Q: What does r2SCAN+rVV10 give for spinel MgSe4Y2?
A: The molar heat capacity at constant volume at 50 K is 58.1 J/(mol K), the molar heat capacity at constant volume at 100 K is 118.3 J/(mol K), the molar heat capacity at constant volume at 200 K is 156.1 J/(mol K), the molar heat capacity at constant volume at 298 K is 165.9 J/(mol K), the molar heat capacity at constant volume at 600 K is 172.2 J/(mol K) and the molar heat capacity at constant volume at 1000 K is 173.6 J/(mol K).

Q: What does PBEsol+DMFT give for Ca2VO4 in I4/mmm (on the lattice of Sr2VO4)?
A: The electronic specific heat coefficient is 35.343 mJ/(mol K²).

Task: estimate the PBEsol+DMFT result for Hf3V5Zn2 in Amm2.
Answer: electronic specific heat coefficient 53.68 mJ/(mol K²)

Task: estimate the DFT-r2SCAN result for Ca3Au9Si2 (calcium gold silicide) in Pnnm, #58.
Answer: energy above the convex hull 0.0 meV atom⁻¹, cohesive energy of the solid 3.91 eV atom⁻¹, D(EF) 0.33 per eV per atom, γ_bare 10.9 mJ/(mol K²), ρ 11.62 g cm⁻³ and heat of formation with spin-orbit effects included -0.604 eV atom⁻¹

Q: What does DFT-r2SCAN give for NaO9P3Sr in P-1, #2?
A: The molar heat capacity at constant volume at 50 K is 42 J/(mol K), the molar heat capacity at constant volume at 100 K is 104 J/(mol K), the molar heat capacity at constant volume at 200 K is 181 J/(mol K), the molar heat capacity at constant volume at 298 K is 228 J/(mol K), the molar heat capacity at constant volume at 600 K is 300 J/(mol K) and the molar heat capacity at constant volume at 1000 K is 328 J/(mol K).

Q: What does r2SCAN+rVV10, quasi-harmonic to first order, at constant pressure, with the electrons' part, if any give for wurtzite-derived N3PZn2?
A: The CP (r²SCAN, T = 300 K) is 99.6 J/(mol K).

Task: estimate the DFT-PBEsol result for HfTi3CN3 in Pm-3m.
Answer: lowest zone-center optical phonon frequency (negative if imaginary) 203.0 cm^-1, directionally averaged linear coefficient of thermal expansion (CTE) at room temperature 6.282 ×10⁻⁶ K⁻¹, thermodynamic Grüneisen parameter γth at room temperature 1.773, Cp (300 K) 150.08 J/(mol K) and standard entropy at 298.15 K 126.32 J/(mol K)

Q: What does DFT-r2SCAN give for Hf2Ir5Ga in Pbam?
A: The energy above the convex hull is 0.0 meV atom⁻¹, the cohesive energy of the solid is 7.30 eV atom⁻¹, the D(EF) is 0.47 per eV per atom, the γ_bare is 8.80 mJ/(mol K²), the ρ is 18.71 g cm⁻³ and the heat of formation with spin-orbit effects included is -0.887 eV atom⁻¹.

Task: estimate the DFT-r2SCAN result for Ba3AgSbO6 in R-3c.
Answer: molar heat capacity at constant volume at 50 K 70 J/(mol K), molar heat capacity at constant volume at 100 K 134 J/(mol K), molar heat capacity at constant volume at 200 K 204 J/(mol K), molar heat capacity at constant volume at 298 K 235 J/(mol K), molar heat capacity at constant volume at 600 K 263 J/(mol K) and molar heat capacity at constant volume at 1000 K 271 J/(mol K)

Task: estimate the DFT-r2SCAN result for Ce3PrPm2N6 (cerium praseodymium promethium nitride) in C2/m, #12.
Answer: energy above the convex hull 0.0 meV atom⁻¹, D(EF) 0.52 per eV per atom, γ_bare 14.6 mJ/(mol K²), ρ 7.82 g cm⁻³ and net magnetic moment excluding the Pr and Pm 4f moments 0.00 μB per formula unit

Q: What does DFT-r2SCAN give for the Mg-Co-Sn compound Mg4CoSn in Immm, #71?
A: The energy above the convex hull is 84 meV atom⁻¹, the cohesive energy of the solid is 2.52 eV atom⁻¹, the D(EF) is 0.19 per eV per atom, the γ_bare is 2.70 mJ/(mol K²), the ρ is 3.70 g cm⁻³ and the heat of formation with spin-orbit effects included is -0.046 eV atom⁻¹.

Q: What does DFT-r2SCAN give for the Mg-Zr-Pt-Zn compound MgZrPt2Zn2 in P-3m1, #164?
A: The energy above the convex hull is 78 meV atom⁻¹, the cohesive energy of the solid is 4.34 eV atom⁻¹, the D(EF) is 0.53 per eV per atom, the γ_bare is 7.56 mJ/(mol K²), the ρ is 10.61 g cm⁻³ and the heat of formation with spin-orbit effects included is -0.706 eV atom⁻¹.